the strontium copper oxide SrCu2O3 (space group Cmmm, orthorhombic) was studied in rev-vdW-DF2, where its conventional cell volume (Z = 2) equals 159.7 Å³. Within r2SCAN, Mn5Co3 (space group P4/mmm) is found to have a unit cell volume of 97.60 Å³ and a number of atoms in the cell of 8. ZnAlSbS (space group R3m) was studied in PBEsol, where its unit cell volume (hexagonal axes) equals 290.1 Å³ and its number of formula units Z equals 3. NaS2 (space group P2/c) was studied in r2SCAN+rVV10, where its unit cell volume (12 atoms) equals 295.6 Å³ and its volume per atom equals 24.63 Å³.